DFT results

At the r2SCAN+rVV10 level, C₉H₁₀BrIO (P-1, triclinic) shows a splitting of the top two valence bands of 0.15 eV.
According to r2SCAN meta-GGA, Ba2Ru2Si2C (C2/m) has a minimum Ru–C interatomic distance of 1.87 Å, a minimum Ru–Si interatomic distance of 2.38 Å and a minimum Ba–C interatomic distance of 3.03 Å.
According to r2SCAN+rVV10, LaBi₃O₆ (P-1, triclinic) has a volume of 17.8 Å3/atom.
According to r2SCAN meta-GGA, Sr5Zr3F22 (P21212) has an electronic band gap at the r2SCAN level without SOC of 6.26 eV.
According to r2SCAN meta-GGA, triiron aluminide (Fe₃Al) (Pm-3n, cubic) has a volume of 12.4 Å3/atom.
According to rev-vdW-DF2, Ni₁₃CoIr₂ (P4/mmm, tetragonal) has a net magnetization of 0.55 μ_B/atom.
At the PET-OMat-S (machine-learned potential) level, Mg₂Au₂Ga (C2/m, monoclinic) shows an ω_max(Γ) of the simulation cell of 257.2 cm^-1.
According to Boltzmann equation in r2SCAN, In₄GeS₄ (Pa-3, cubic) has a ratio of coherence conductivity κc to total lattice thermal conductivity κL at 300 K (BTE with the r2SCAN functional) of 4.68 %, a ratio of maximum to minimum directional lattice thermal conductivity at 300 K from the Boltzmann transport equation with the r2SCAN functional of 1.00, a lattice thermal conductivity along the least conductive direction at 300 K (BTE, r2SCAN) of 4.22 W/(m K), a mean fractional phonon linewidth at T = 300 K from r²SCAN Boltzmann transport calculations of 1.08 % and an average lattice thermal conductivity at 300 K (r2SCAN) of 4.22 W/(m K).
At the r2SCAN meta-GGA level, Zr₄SnN₃ (P6₃/mmc, hexagonal) shows a n(Zr 4d) per atom summed over filled states of 2.7, a DOS-weighted average of E − EF over occupied Zr 4d states of -3.68 eV, a n(Sn 5s) per atom summed over filled states of 1.4, a DOS-weighted average of E − EF over occupied Sn 5s states of -7.99 eV, a n(Sn 5p) per atom summed over filled states of 2.7 and a DOS-weighted average of E − EF over occupied Sn 5p states of -3.60 eV.
According to r2SCAN meta-GGA, Ba3MgNb2O9 (P-3m1) has a mean vibrational wavenumber of the Ba sublattice of 108 cm^-1, a mean vibrational wavenumber of the Mg sublattice of 303 cm^-1, a mean vibrational wavenumber of the Nb sublattice of 254 cm^-1 and a mean vibrational wavenumber of the O sublattice of 392 cm^-1.
At the PET-OMat-S (machine-learned potential) level, Y₃PdAg₂ (P4/mmm, tetragonal) shows a c44 of 29.50 GPa, a polycrystalline Poisson's ratio ν (Hill average) of 0.367, an aggregate compressional wave velocity VP of 3.700 km s⁻¹, a transverse elastic wave velocity in the polycrystal of 1.698 km s⁻¹ and a θD from the mean sound velocity of 199.3 K.
At the r2SCAN+rVV10 level, Li5InBr8 (F-43m) shows a calculated VBM–CBM gap of 2.02 eV.
According to r2SCAN meta-GGA, aluminate sodalite Sr₄Al₆O₁₂S has a maximum squared thickness-shear coupling factor of 11.8 %, a max. e31,f (clamped film) of 0.73 C/m2 and a maximum energy harvesting figure of merit of 6.2 GPa.
At the r2SCAN+U level, MnFe2Sb2(PO4)6 (R-3) shows a d ln M/d ln V of 0.02 and a modulus of hydrostatic compression of 68.7 GPa.
At the r2SCAN meta-GGA level, K₂Na₃P₃O₁₀ (C2/c, monoclinic) shows an ion-clamped dielectric constant of 2.25, an ionic dielectric constant of 4.00, a refraction index of 1.50, a birefringence of 0.022, a below-gap reflectance of 0.040 and an optical polarizability of 17.8 Å³ per formula unit.
According to r2SCAN+rVV10, amorphous Si-Ba-O-N (cation ratio Si:Ba = 87:13, N/(N+O) = 0.55) (remark: a learned potential made the glass) has an optical relative permittivity ε_opt of 3.27 and a zero-frequency dielectric constant of 8.54.